1. akimotoite (MgSiO3) in R-3: r2SCAN, of the electrons alone, at long wavelengths Δn 0.030, refractive index (RI) 1.731; vs measured: MgSiO3 (enstatite (orthorhombic), Pbca): size of the birefringence = 0.009; MgSiO3 (clinoenstatite, P21/c): refractive index = 1.66 (at 589 nm)